Computed values

We ran HSE06 on Pb on the In site in In₂PtY₆ (space group No. 189) (1 in 6) and found that its density of electronic states g(E) within roughly 0.4 eV on either side of the Fermi level is 0.965 states/eV per atom. When the neutral Se self-interstitial in Mo₃ReS₆Se₂ (space group No. 25) (24-atom cell) is calculated with LDA (remark: doubtful: the cells may differ in a second way, such as a distortion that only some of them made, so their differences needn't come from the stated change), the density of electronic states g(E) within roughly 0.4 eV on either side of the Fermi level is 0.207 states/eV per atom. When Si₇Sn₅ (space group No. 8) is calculated with r2SCAN, the density of electronic states g(E) within roughly 0.4 eV on either side of the Fermi level is 0.090 states/eV per atom. We ran PBEsol on MnRuP4 (space group P2/m) and found that its density of electronic states g(E) within roughly 0.4 eV on either side of the Fermi level is 0.441 states/eV per atom, its electron spin polarization in an energy window around EF is -42.22 % and its maximum site-projected spin moment is 0.939 μ_B.